HSE06 hybrid DFT predicts that a (10-10) film of Sc2Co3Al (about 9 Å thick (on the ordered crystal's own axes), with Fe for the outermost Co) has a calculated energy band gap of 0.00 eV.
HSE06 hybrid DFT predicts that Ruddlesden-Popper Sr4Ru3O10 in I4/mmm, no. 139 has a calculated energy band gap of 0.00 eV.